r2SCAN+rVV10 with HSE06 band edges gives the point defect F_Te in t-Te (in the growth that favours it most) a defect formation energy at mid-gap of 1.09 eV.
r2SCAN with HSE06 band edges predicts that Cu on Hf's site in LaCuHf2N4 (space group Cmcm) (in equilibrium with the phases into which the crystal would decompose) has a defect formation energy at mid-gap of 2.89 eV.
r2SCAN+rVV10 with HSE06 band edges gives the point defect Se_S in Cd4SeS3 (space group Pmn2_1, #31) (site 4b at 0.25 0.33 0.11, in the growth that favours it most) a defect formation energy at mid-gap of 0.06 eV.
r2SCAN with HSE06 band edges predicts that the point defect P_Si in coesite (SiO2) (site 8f at 0.22 0.41 0.46, in the growth that favours it most) has a defect formation energy at mid-gap of 0.42 eV.
r2SCAN with HSE06 band edges predicts that Ba on Cu's site in BaCu2SnS4 (space group P3121) (in the growth that favours it most) has a defect formation energy at mid-gap of 2.01 eV.
r2SCAN with HSE06 band edges predicts that the point defect H_i in Sr2ZnS3 (space group Pnma, #62) (in the growth that favours it most) has a defect formation energy at mid-gap of 1.65 eV.
r2SCAN+rVV10 with HSE06 band edges predicts that the point defect Hg_Cd in HgCd2S3 (space group Cc, #9) (site 4a at 0.5 0.08 0.5, in the growth that favours it most) has a defect formation energy at mid-gap of 0.08 eV.
r2SCAN with HSE06 band edges gives the point defect V_B in RbBS3 (space group P2_1/c, #14) (in the growth that favours it most) (remark: further charges may be stable) a defect formation energy at mid-gap of 0.91 eV.
r2SCAN with HSE06 band edges gives the point defect Al_Mg in Mg2Pt3O8 (space group C2/m, #12) (in equilibrium with the phases into which the crystal would decompose) a defect formation energy at mid-gap of 1.96 eV.
r2SCAN+rVV10 with HSE06 band edges predicts that a vanadium-for-Ge substitution in Ag2GeTeS2 (space group Imm2, #44) (in the growth that favours it most) has a defect formation energy at mid-gap of 1.17 eV.
r2SCAN with HSE06 band edges predicts that the point defect As_Se in YAgSe2 (space group P2_12_12_1, #19) (site 4a at 0.23 0.59 0.73, in the growth that favours it most) has a defect formation energy at mid-gap of 1.19 eV.
r2SCAN with HSE06 band edges gives the point defect Zr_Sc in thortveitite (Sc2Si2O7) (space group C2/m, #12) (in the growth that favours it most) (remark: further charges may be stable) a defect formation energy at mid-gap of -0.66 eV.
r2SCAN with HSE06 band edges gives a Dy antisite on the Ge site in CuDy3GeSe7 (space group No. 173) (optimal growth conditions for forming the defect) a defect formation energy at mid-gap of 2.13 eV.
r2SCAN+rVV10 with HSE06 band edges predicts that the point defect Al_Sn in BaSnS3 (space group Pnma, #62) (in the growth that favours it most) has a defect formation energy at mid-gap of 1.02 eV.
r2SCAN+rVV10 with HSE06 band edges predicts that the point defect C_Sb in In3AlSb4 (space group P-43m, #215) (in the growth that favours it most) has a defect formation energy at mid-gap of 2.63 eV.
r2SCAN with HSE06 band edges gives the point defect Tb_Mg in MgSiP2 (space group Pna2_1, #33) (in the growth that favours it most) a defect formation energy at mid-gap of 1.41 eV.